Calculated properties

lithium manganese hafnium oxide (Li2MnHfO4) (I-4m2) was studied in r²SCAN+U, where its total magnetic moment equals 0.00 μB per formula unit. Within r²SCAN+rVV10, platinum rhodium oxide (Pt3RhO5) (P42/m) (remark: the magnetic order is undecided) is found to have a total magnetic moment of 0.00 μB per formula unit. titanium tungsten oxide (Ti21W2O48) (Amm2) was studied in r²SCAN+U, where its total magnetic moment equals 0.00 μB per formula unit. LiAlCr4O8 (F-43m) was studied in r²SCAN+U, where its total magnetic moment equals 0.00 μB per formula unit.